Zr4SiN2 (space group Cmcm) was studied in r²SCAN, where its CV at 50 K equals 21.7 J/(mol K), its CV at 100 K equals 68.6 J/(mol K), its CV at 200 K equals 124.6 J/(mol K), its CV at 298 K equals 147.7 J/(mol K), its CV at 600 K equals 167.3 J/(mol K) and its CV at 1000 K equals 171.5 J/(mol K).
Ag2Pd2Ca7 (space group Imm2) was studied in r²SCAN, where its hull distance equals 35 meV per atom, its E_coh equals 2.98 eV per atom, its density of states at the Fermi energy equals 0.48 per eV per atom, its band-structure Sommerfeld coefficient γ_band equals 12.5 mJ/(mol K²) and its volumetric mass density equals 3.74 g cm⁻³.
TaTiMg2N4 (space group P2/m) was studied in r²SCAN, where its hull distance equals 37 meV per atom, its E_coh equals 5.85 eV per atom, its density of states at the Fermi energy equals 0.25 per eV per atom, its band-structure Sommerfeld coefficient γ_band equals 4.72 mJ/(mol K²), its volumetric mass density equals 6.85 g cm⁻³ and its formation enthalpy with spin-orbit coupling equals -1.442 eV per atom.
Within r²SCAN, Hf3InC2 (space group P63/mmc) is found to have a hull distance of 0.0 meV per atom, an E_coh of 7.05 eV per atom, a density of states at the Fermi energy of 0.23 per eV per atom, a band-structure Sommerfeld coefficient γ_band of 3.30 mJ/(mol K²), a volumetric mass density of 11.74 g cm⁻³ and a formation enthalpy with spin-orbit coupling of -0.937 eV per atom.
Within r2SCAN+U, BaMnB2O6 (space group R-3) is found to have an entropy of lattice vibrations at 50 K of 13 J/(mol K), an entropy of lattice vibrations at 100 K of 42 J/(mol K), an entropy of lattice vibrations at 200 K of 105 J/(mol K), an entropy of lattice vibrations at 298 K of 160 J/(mol K), an entropy of lattice vibrations at 600 K of 291 J/(mol K) and an entropy of lattice vibrations at 1000 K of 406 J/(mol K).
Within r²SCAN, ZnBa (space group Pm-3m) is found to have a hull distance of 31 meV per atom, an E_coh of 1.91 eV per atom, a density of states at the Fermi energy of 0.72 per eV per atom, a band-structure Sommerfeld coefficient γ_band of 3.40 mJ/(mol K²) and a volumetric mass density of 4.96 g cm⁻³.
In3V2Nb4C3 (space group C2/c) was studied in r²SCAN, where its hull distance equals 23 meV per atom, its E_coh equals 5.90 eV per atom, its density of states at the Fermi energy equals 0.51 per eV per atom, its band-structure Sommerfeld coefficient γ_band equals 14.4 mJ/(mol K²) and its volumetric mass density equals 7.87 g cm⁻³.
CrLaTeO6 (space group P-31c) was studied in r2SCAN+U, where its entropy of lattice vibrations at 50 K equals 11.7 J/(mol K), its entropy of lattice vibrations at 100 K equals 42.3 J/(mol K), its entropy of lattice vibrations at 200 K equals 107.1 J/(mol K), its entropy of lattice vibrations at 298 K equals 165.6 J/(mol K), its entropy of lattice vibrations at 600 K equals 297.9 J/(mol K) and its entropy of lattice vibrations at 1000 K equals 406.8 J/(mol K).
Within r²SCAN, CuO (space group P42/mmc) is found to have an αV/3 (300 K) of 3.761 ppm/°C, a Grüneisen γ(300 K) of 0.547, a molar heat capacity at constant pressure and 300 K of 41.38 J/(mol K) and a standard entropy at 298.15 K of 44.86 J/(mol K). Experiment gives CuO (C2/c) a linear thermal expansion coefficient of 9.3 10⁻⁶/K (293 to 873 K) and a heat capacity of 42.3 J/(mol K) (298 K). Experiment gives CuO (monoclinic, C2/c) a standard entropy of 43.5 J/(mol K) (298 K).
GaNb2Ti3 (space group P-3m1) was studied in r²SCAN, where its hull distance equals 84 meV per atom, its E_coh equals 5.12 eV per atom, its density of states at the Fermi energy equals 0.58 per eV per atom, its band-structure Sommerfeld coefficient γ_band equals 8.22 mJ/(mol K²) and its volumetric mass density equals 6.53 g cm⁻³.
Within r²SCAN, Li7SbO6 (space group R3) is found to have an entropy of lattice vibrations at 50 K of 6 J/(mol K), an entropy of lattice vibrations at 100 K of 29 J/(mol K), an entropy of lattice vibrations at 200 K of 111 J/(mol K), an entropy of lattice vibrations at 298 K of 196 J/(mol K), an entropy of lattice vibrations at 600 K of 399 J/(mol K) and an entropy of lattice vibrations at 1000 K of 567 J/(mol K).
Within PBEsol+DMFT, Co2LaSi2 (space group Fmmm) is found to have an electronic specific-heat coefficient γ of 9.350 mJ/(mol K²).
AgRu2La3 (space group P4/mmm) was studied in r²SCAN, where its hull distance equals 58 meV per atom, its E_coh equals 4.76 eV per atom, its density of states at the Fermi energy equals 0.41 per eV per atom, its band-structure Sommerfeld coefficient γ_band equals 5.82 mJ/(mol K²) and its volumetric mass density equals 8.33 g cm⁻³.
Ni8Co2V (space group C2/m) was studied in r²SCAN, where its hull distance equals 38 meV per atom, its E_coh equals 4.72 eV per atom, its density of states at the Fermi energy equals 0.88 per eV per atom, its band-structure Sommerfeld coefficient γ_band equals 22.9 mJ/(mol K²) and its volumetric mass density equals 9.01 g cm⁻³.
PdTiGe (space group Pnma) was studied in r²SCAN, where its softest optical mode frequency at q = 0 (negative if unstable) equals 79.36 cm-1, its αV/3 (300 K) equals 10.05 ppm/°C, its Grüneisen γ(300 K) equals 1.969, its molar heat capacity at constant pressure and 300 K equals 71.73 J/(mol K) and its standard entropy at 298.15 K equals 92.85 J/(mol K).
Within r²SCAN, AuPd2O4 (space group I41/a) is found to have a hull distance of 0.0 meV per atom, an E_coh of 3.72 eV per atom, a density of states at the Fermi energy of 0.18 per eV per atom, a band-structure Sommerfeld coefficient γ_band of 2.94 mJ/(mol K²), a volumetric mass density of 9.30 g cm⁻³ and a formation enthalpy with spin-orbit coupling of -0.447 eV per atom.
Within r2SCAN+rVV10, Eu4P2I3 (space group P-3m1) is found to have a hull distance of 0.0 meV per atom, an E_coh of 4.02 eV per atom, a density of states at the Fermi energy of 1.32 per eV per atom, a band-structure Sommerfeld coefficient γ_band of 27.99 mJ/(mol K²), a volumetric mass density of 5.86 g cm⁻³ and a formation enthalpy with spin-orbit coupling of -1.686 eV per atom.
Within PBEsol+DMFT, TiCdMg2 (space group P4/mmm) is found to have an electronic specific-heat coefficient γ of 20.864 mJ/(mol K²).
Within r2SCAN+rVV10, a-Bi19.9Nb14.4O65.8 (remark: a learned potential made the glass) is found to have a vibrational entropy at 300 K of 2.97 k_B per atom and a zero-point vibrational energy of 59.9 meV per atom.
scandium sesquitelluride (Sc2Te3) (space group Immm) was studied in r²SCAN, where its softest optical mode frequency at q = 0 (negative if unstable) equals 54.48 cm-1, its αV/3 (300 K) equals 12.80 ppm/°C, its Grüneisen γ(300 K) equals 1.036, its molar heat capacity at constant pressure and 300 K equals 121.45 J/(mol K) and its standard entropy at 298.15 K equals 203.65 J/(mol K).
NaCuAs2Se4 (space group Fmm2) was studied in r²SCAN, where its hull distance equals 123 meV per atom, its E_coh equals 2.89 eV per atom, its density of states at the Fermi energy equals 0.13 per eV per atom, its band-structure Sommerfeld coefficient γ_band equals 2.48 mJ/(mol K²) and its volumetric mass density equals 5.08 g cm⁻³.
Within PBEsol+DMFT, FeIr3 (space group P4/mmm) (+2.25% biaxial strain in the (001) plane) is found to have an electronic specific-heat coefficient γ of 16.804 mJ/(mol K²).
Within r²SCAN, Al2Zn2AgCa (space group P-3m1) is found to have a hull distance of 118 meV per atom, an E_coh of 2.69 eV per atom, a density of states at the Fermi energy of 0.32 per eV per atom, a band-structure Sommerfeld coefficient γ_band of 4.50 mJ/(mol K²) and a volumetric mass density of 4.82 g cm⁻³.
AlMn4Nb (space group F-43m) was studied in r²SCAN, where its hull distance equals 86 meV per atom, its E_coh equals 3.89 eV per atom, its density of states at the Fermi energy equals 0.81 per eV per atom, its band-structure Sommerfeld coefficient γ_band equals 11.46 mJ/(mol K²) and its volumetric mass density equals 6.99 g cm⁻³.